Calculated properties

BiCuPdO (space group P4/nmm, no. 129) | PBEsol+DMFT | electronic heat capacity coefficient γ 6.076 mJ/(mol K²)
Tb2Fe2CSi2 (space group C2/m) | PBEsol+DMFT | electronic heat capacity coefficient γ 9.023 mJ/(mol K²)
PtRu₂ (space group P6̄m2, no. 187) | PBEsol+DMFT (remark: doubtful: differences from other cells or methods may come from unequal k-meshes, smearings or other settings) | electronic heat capacity coefficient γ 9.153 mJ/(mol K²)
Al₅Pt₄Rh (space group P4/mmm, no. 123) | PBEsol+DMFT | electronic heat capacity coefficient γ 9.94 mJ/(mol K²)
PtRu₂Zr₃ (space group P4/mmm, no. 123) | PBEsol+DMFT | electronic heat capacity coefficient γ 10.332 mJ/(mol K²)
Cr₂SrC₂ (space group I4/mmm, no. 139) | PBEsol+DMFT | electronic heat capacity coefficient γ 20.695 mJ/(mol K²)
Fe₄ReV (space group F4̄3m, no. 216), biaxial ε_∥ = +2%, (001) plane | PBEsol+DMFT | electronic heat capacity coefficient γ 57.780 mJ/(mol K²)
Sc3NiCu2 (space group Cmmm), at 2 GPa | PBEsol+DMFT | electronic heat capacity coefficient γ 9.438 mJ/(mol K²)
SnTiS₃Se (space group Pm, no. 6), under an applied pressure of 2 GPa | PBEsol+DMFT | electronic heat capacity coefficient γ 2.916 mJ/(mol K²)
AuTa, (101) thin film, slab thickness ca. 12 Å, Miller indices {111} in the underlying cubic lattice, Nb substitution at the outermost Ta positions | PBEsol+DMFT | electronic heat capacity coefficient γ 4.038 mJ/(mol K²)
Zr₂HfTi (space group P4/mmm, no. 123) | PBEsol+DMFT | electronic heat capacity coefficient γ 16.232 mJ/(mol K²)
FeCr₃Mo₂ (space group R3̄m, no. 166) | PBEsol+DMFT | electronic heat capacity coefficient γ 27.402 mJ/(mol K²)
WCu₂MgN₄ (space group I4̄2m, no. 121), -3% strain applied along the [100] axis | PBEsol+DMFT | electronic heat capacity coefficient γ 8.960 mJ/(mol K²)
Al₃WMo₂O₁₂ (space group C2/m, no. 12) | PBEsol+DMFT | electronic heat capacity coefficient γ 25.54 mJ/(mol K²)
Ni9ZnSb2 (space group P4/mmm) | PBEsol+DMFT | electronic heat capacity coefficient γ 37.85 mJ/(mol K²)
Ni₅ZrHf₄ (space group P4/mmm, no. 123) | PBEsol+DMFT | electronic heat capacity coefficient γ 23.40 mJ/(mol K²)